Computed values

With a learned potential, harmonic, at constant volume, without any electrons' part, on a structure that the potential relaxed and DFT didn't, we obtain for LaSr<sub>3</sub>O<sub>4</sub> (Pm-3m) a harmonic heat capacity at 298 K by a learned potential of 178.4 J/(mol K).
Calculations on Bi<sub>2</sub>InLa (P4/mmm) with r²SCAN+rVV10 yield an energy above the hull (EAH) of 88 meV/atom, a cohesive energy E<sub>c</sub> of 3.58 eV/atom, a density of states at the Fermi energy of 0.48 per eV per atom, a bare Sommerfeld coefficient of 4.48 mJ/(mol K²), a calculated density of 9.03 g/cc and a spin-orbit-corrected formation energy per atom of -0.588 eV/atom.
Calculations on ScZr3F15 (R-3c) with DFT (r2SCAN) yield an isochoric heat capacity C<sub>V</sub> at T = 50 K of 53 J/(mol K), an isochoric heat capacity C<sub>V</sub> at T = 100 K of 165 J/(mol K), an isochoric heat capacity C<sub>V</sub> at T = 200 K of 323 J/(mol K), an isochoric heat capacity C<sub>V</sub> at T = 298 K of 391 J/(mol K), an isochoric heat capacity C<sub>V</sub> at T = 600 K of 450 J/(mol K) and an isochoric heat capacity C<sub>V</sub> at T = 1000 K of 466 J/(mol K).
Calculations on PtInS (Pmn21) with DFT (r2SCAN) yield an energy above the hull (EAH) of 70 meV/atom, a cohesive energy E<sub>c</sub> of 4.26 eV/atom, a density of states at the Fermi energy of 0.26 per eV per atom, a bare Sommerfeld coefficient of 1.83 mJ/(mol K²), a calculated density of 9.44 g/cc and a spin-orbit-corrected formation energy per atom of -0.566 eV/atom.
With r²SCAN+rVV10, we obtain for glassy Zn<sub>0.46</sub>In<sub>0.26</sub>Si<sub>0.15</sub>Mg<sub>0.13</sub>O<sub>1.28</sub> (remark: a learned potential made the glass) a phonon contribution to the entropy at room temperature of 2.50 k_B per atom and a zero-point energy of 68.5 meV/atom.
Calculations on La₂NTeF (I4̄m2) with DFT (r2SCAN) yield an isochoric heat capacity C<sub>V</sub> at T = 50 K of 40.5 J/(mol K), an isochoric heat capacity C<sub>V</sub> at T = 100 K of 71.0 J/(mol K), an isochoric heat capacity C<sub>V</sub> at T = 200 K of 100.5 J/(mol K), an isochoric heat capacity C<sub>V</sub> at T = 298 K of 112.0 J/(mol K), an isochoric heat capacity C<sub>V</sub> at T = 600 K of 121.0 J/(mol K) and an isochoric heat capacity C<sub>V</sub> at T = 1000 K of 123.5 J/(mol K).
With DFT (r2SCAN), we obtain for TlPt<sub>5</sub>P (P4/mmm) an energy above the hull (EAH) of 0.0 meV/atom, a cohesive energy E<sub>c</sub> of 5.13 eV/atom, a density of states at the Fermi energy of 0.19 per eV per atom, a bare Sommerfeld coefficient of 3.22 mJ/(mol K²), a calculated density of 17.82 g/cc and a spin-orbit-corrected formation energy per atom of -0.243 eV/atom.
Calculations on NiGeTeO<sub>6</sub> (P-31c) with r²SCAN+U yield an entropy of lattice vibrations at 50 K of 5.4 J/(mol K), an entropy of lattice vibrations at 100 K of 27.9 J/(mol K), an entropy of lattice vibrations at 200 K of 85.5 J/(mol K), an entropy of lattice vibrations at 298 K of 140.4 J/(mol K), an entropy of lattice vibrations at 600 K of 269.1 J/(mol K) and an entropy of lattice vibrations at 1000 K of 377.1 J/(mol K).